First-principles data

r²SCAN+rVV10 gives monoclinic Bi1 Ca2 F1 (space group #14) a one-dimensional rms displacement of Ca atoms at 298 K of 0.120 Å, a one-dimensional rms displacement of Bi atoms at 298 K of 0.105 Å and a one-dimensional rms displacement of F atoms at 298 K of 0.103 Å.

r²SCAN+rVV10 gives cubic Pb1 Po1 (space group #225) a one-dimensional rms displacement of Pb atoms at 298 K of 0.154 Å and a one-dimensional rms displacement of Po atoms at 298 K of 0.116 Å.

r²SCAN+U gives defect pyrochlore CsFe2F6 (space group #62) a one-dimensional rms displacement of Cs atoms at 298 K of 0.158 Å, a one-dimensional rms displacement of Fe atoms at 298 K of 0.092 Å and a one-dimensional rms displacement of F atoms at 298 K of 0.132 Å.

DFT-r2SCAN predicts that orthorhombic Co1 S3 Tl1 U1 (space group #63) has a one-dimensional rms displacement of Tl atoms at 298 K of 0.218 Å, a one-dimensional rms displacement of Co atoms at 298 K of 0.108 Å, a one-dimensional rms displacement of U atoms at 298 K of 0.091 Å and a one-dimensional rms displacement of S atoms at 298 K of 0.105 Å.

DFT-r2SCAN predicts that orthorhombic F1 H1 O1 Zn1 (space group #62) has a one-dimensional rms displacement of Zn atoms at 298 K of 0.091 Å, a one-dimensional rms displacement of O atoms at 298 K of 0.094 Å, a one-dimensional rms displacement of H atoms at 298 K of 0.161 Å and a one-dimensional rms displacement of F atoms at 298 K of 0.104 Å.

DFT-r2SCAN gives Y5Al3C4 (space group P4/mbm) a one-dimensional rms displacement of Y atoms at 298 K of 0.068 Å, a one-dimensional rms displacement of Al atoms at 298 K of 0.080 Å and a one-dimensional rms displacement of C atoms at 298 K of 0.075 Å.

r²SCAN+rVV10 gives tetragonal Sr1 Te2 (space group #140) a one-dimensional rms displacement of Sr atoms at 298 K of 0.114 Å and a one-dimensional rms displacement of Te atoms at 298 K of 0.115 Å.

r²SCAN+U predicts that Sr2MnMoO6 (space group P21/c) has a one-dimensional rms displacement of Sr atoms at 298 K of 0.092 Å, a one-dimensional rms displacement of Mn atoms at 298 K of 0.075 Å, a one-dimensional rms displacement of Mo atoms at 298 K of 0.063 Å and a one-dimensional rms displacement of O atoms at 298 K of 0.096 Å.

r²SCAN+rVV10 gives CePtBi (space group F-43m) a one-dimensional rms displacement of Ce atoms at 298 K of 0.075 Å, a one-dimensional rms displacement of Pt atoms at 298 K of 0.094 Å and a one-dimensional rms displacement of Bi atoms at 298 K of 0.077 Å.

DFT-r2SCAN predicts that orthorhombic Ca1 Mg3 O4 (space group #65) has a one-dimensional rms displacement of Ca atoms at 298 K of 0.060 Å, a one-dimensional rms displacement of Mg atoms at 298 K of 0.071 Å and a one-dimensional rms displacement of O atoms at 298 K of 0.069 Å.

r²SCAN+rVV10 gives orthorhombic Ba4 Se3 Te1 (space group #47) a one-dimensional rms displacement of Ba atoms at 298 K of 0.109 Å, a one-dimensional rms displacement of Te atoms at 298 K of 0.106 Å and a one-dimensional rms displacement of Se atoms at 298 K of 0.112 Å.

r²SCAN+U gives orthorhombic Cs2 Fe1 O4 (space group #62) a one-dimensional rms displacement of Cs atoms at 298 K of 0.146 Å, a one-dimensional rms displacement of Fe atoms at 298 K of 0.120 Å and a one-dimensional rms displacement of O atoms at 298 K of 0.165 Å.

DFT-r2SCAN predicts that orthorhombic O4 Se3 Sm4 (space group #38) has a one-dimensional rms displacement of Sm atoms at 298 K of 0.074 Å, a one-dimensional rms displacement of O atoms at 298 K of 0.081 Å and a one-dimensional rms displacement of Se atoms at 298 K of 0.101 Å.

r²SCAN+U predicts that CaMn2O4 (space group Pbcm) has a one-dimensional rms displacement of Ca atoms at 298 K of 0.074 Å, a one-dimensional rms displacement of Mn atoms at 298 K of 0.070 Å and a one-dimensional rms displacement of O atoms at 298 K of 0.076 Å.

DFT-r2SCAN gives CaZn2(O2)(PO4)2 (space group C2/c) a one-dimensional rms displacement of Ca atoms at 298 K of 0.105 Å, a one-dimensional rms displacement of Zn atoms at 298 K of 0.106 Å, a one-dimensional rms displacement of P atoms at 298 K of 0.092 Å and a one-dimensional rms displacement of O atoms at 298 K of 0.157 Å.

r²SCAN+U gives rhombohedral Fe2 Mg1 O6 Pd1 (space group #146) a one-dimensional rms displacement of Mg atoms at 298 K of 0.069 Å, a one-dimensional rms displacement of Fe atoms at 298 K of 0.063 Å, a one-dimensional rms displacement of Pd atoms at 298 K of 0.050 Å and a one-dimensional rms displacement of O atoms at 298 K of 0.070 Å.